Q: What does DFT (r2SCAN) give for tetragonal FePd9Ga2 in P4/mmm?
A: The shortest Fe–Pd distance is 2.72 Å, the NN Pd–Pd separation is 2.72 Å and the shortest Pd–Ga distance is 2.73 Å.

Q: What does r²SCAN+rVV10 with HSE06 band edges give for hexagonal MgTe(10-10) grown on cubic antiperovskite Na3OCl(100)?
A: The barrier height for holes going from the film to the substrate is 1.27 eV and the barrier height for electrons going from the substrate to the film is 0.72 eV.

Q: What does DFT (r2SCAN) give for orthorhombic SrCaPbZr3O9 in Pnma (remark: with spin-orbit coupling)?
A: The energy relative to the most stable decomposition products is 33 meV/atom.

Task: estimate the r²SCAN with spin–orbit coupling result for conduction-band electrons in triclinic C5H12CuIN2S in P-1.
Answer: Seebeck coefficient at room temperature and a carrier concentration of 1e+18 cm⁻³ -643 μV K⁻¹, Seebeck coefficient at room temperature and a carrier concentration of 1e+19 cm⁻³ -445 μV K⁻¹, Seebeck coefficient at room temperature and a carrier concentration of 1e+20 cm⁻³ -252 μV K⁻¹ and Seebeck coefficient at room temperature and a carrier concentration of 1e+21 cm⁻³ -76 μV K⁻¹

Q: What does r²SCAN with spin–orbit coupling give for conduction-band electrons in rhombohedral Bi6WO12 in R-3?
A: The Seebeck coefficient at room temperature and a carrier concentration of 1e+18 cm⁻³ is -483 μV K⁻¹, the Seebeck coefficient at room temperature and a carrier concentration of 1e+19 cm⁻³ is -289 μV K⁻¹, the Seebeck coefficient at room temperature and a carrier concentration of 1e+20 cm⁻³ is -126 μV K⁻¹ and the Seebeck coefficient at room temperature and a carrier concentration of 1e+21 cm⁻³ is -69 μV K⁻¹.

Q: What does r²SCAN with spin–orbit coupling give for tetragonal BeSnP2 in I-42d?
A: The spin-orbit split-off energy is 0.097 eV, the spin splitting of the valence band is 0.00 meV and the CB spin splitting is 0.00 meV.

Task: estimate the DFT (r2SCAN) result for tetragonal YFe2SiP in I4mm.
Answer: E_f -0.7 eV/atom

Task: estimate the DFT (r2SCAN) result for orthorhombic Sr3Ga2Ge2 in Immm (remark: metallic, and in good metals electrons carry most of the heat).
Answer: B/G 1.31, speed of sound (longitudinal) 4.39 km/s, speed of sound (transverse waves) 2.70 km/s, mean sound velocity v_m 2.98 km/s, Debye temperature θ_D 295 K and κ_ph,min 0.60 W m⁻¹ K⁻¹

Task: estimate the r²SCAN+rVV10 result for Mo2N(101) with a Re(0001) overlayer.
Answer: interfacial cleavage energy 4.38 J m⁻², work of adhesion (limited to the metal's work of cohesion) 4.38 J m⁻², equilibrium wetting angle θ_eq 68.4 deg and interface distance d_int 1.03 Å

Task: estimate the r²SCAN+U shifted to the HSE06 gap result for monoclinic CaLaTi2O6 in P2.
Answer: refractive index extrapolated to infinite wavelength 2.66, clamped-ion dielectric permittivity ε(∞) 7.08, index of refraction at 589 nm 1.59, zero-frequency electronic birefringence Δn(0) 0.442, birefringence (λ = 589 nm) 0.835 and energy at which direct absorption first reaches 1 per micrometre 1.13 eV

Q: What does DFT (LDA) give for Li on the Zn site in tetragonal TiAu3Zn2 in P4/mmm (1 of 8 replaced)?
A: The density of states within about 0.4 eV of the Fermi energy is 0.594 states/eV per atom, the spin polarisation in the vicinity of the Fermi level is 3.45 %, the net spin magnetization integrated over the cell is 2.503 μB and the highest spin moment of any atom is 0.577 μB.

Task: estimate the hybrid DFT (HSE06) result for cubic Ag3Pd in Pm-3m (cell parameters taken from Ag3Cu) (remark: doubtful).
Answer: density of states within about 0.2 eV of the Fermi energy 0.210 states/eV per atom and mean Fermi speed 10.97 10⁵ m/s

Task: estimate the r²SCAN+rVV10 result for a cubic LaZn(111)/hexagonal AlN(0001)B stack, lattice match 3.
Answer: shortest nearest-neighbor distance across the interface 2.13 Å

Task: estimate the r²SCAN+rVV10 result for Mn2Se2S in R-3m.
Answer: net magnetization 1.6 μB/atom

Task: estimate the r²SCAN+U result for Cr2SnTeO8 in Cmmm.
Answer: net magnetization 0.0 μB/atom

Q: What does r²SCAN+rVV10 give for orthorhombic NbS2 in Cmcm?
A: The E_f is -1.2 eV/atom.
Measurements on NbS2 (phase not stated) find a formation enthalpy of -356 kJ/mol (298.15 K).